Formula	Symmetry	System	Method	Remark	ΔE_sub [eV]
ordered Hf0.75Ti0.25Al2	R3m	Nb replacing Ti (Nb(Ti)), 1 out of 4	PBEsol	-	0.18
zinc metavanadate	C2	Pd replacing Zn (Pd(Zn)), 1 out of 4	AM05	doubtful: it includes the strain energy of another functional's geometry	2.31